Calculated properties

formula, symmetry, theory, result
Li2PbRuCl8, #2, r²SCAN+rVV10, average volume of lithium atoms by Bader partitioning 3.8 Å3; average volume of lead atoms by Bader partitioning 24.3 Å3; average volume of ruthenium atoms by Bader partitioning 12.5 Å3; average volume of chlorine atoms by Bader partitioning 29.9 Å3
Ti3WC4, #139, r2SCAN, compression modulus 301 GPa
Cs2BeH4, #62, r2SCAN, closest Be–H contact distance 1.46 Å; closest Cs–H contact distance 3.04 Å
manganese(II) hexafluoroarsenate, #122, r²SCAN+U, magnetization M 0.0 μB per atom